BeS (110)/Y<sub>3</sub>Al<sub>5</sub>O<sub>12</sub> (110) heterointerface | r2SCAN+rVV10 with HSE06 band edges | valence band offset (BeS relative to Y<sub>3</sub>Al<sub>5</sub>O<sub>12</sub>) 2.40 eV | conduction band offset (BeS relative to Y<sub>3</sub>Al<sub>5</sub>O<sub>12</sub>) 0.23 eV